Simulation summary

InGaSc3AlN6 [No. 8] by PBEsol → conventional cell volume (Z = 2) 316.8 Å³